Computed values

* Li4I3Cl (space group Pm-3m): PET-MAD-S 1.6+D3(BJ) (machine-learned potential) unit cell volume (8 atoms) 190.5 Å³, volume per atom 23.81 Å³
* HfTaSi (space group P4/mbm): r²SCAN+SOC unit cell volume 205.2 Å³, number of atoms in the cell 12
* KAlTe2 (space group I4/mcm): r2SCAN unit cell volume (16 atoms) 523.8 Å³
* Ba2ZnGe (space group R3m): PBEsol unit cell volume (hexagonal axes) 435.2 Å³, number of formula units Z 3, volume per atom 36.27 Å³
* Ga4Te (space group P-3m1): r2SCAN unit cell volume (10 atoms) 250.1 Å³
* scheelite-type SrMoO4 (space group I41/a): LDA unit cell volume 328.4 Å³, number of formula units Z 4, volume per atom 13.68 Å³
* VSiO(PO4)2 (space group P4/ncc): r²SCAN+U unit cell volume 621.9 Å³, number of atoms in the cell 52, volume per atom 11.96 Å³
* RbAuF4 (space group P4/mmm): LDA unit cell volume (6 atoms) 109.0 Å³, volume per atom 18.17 Å³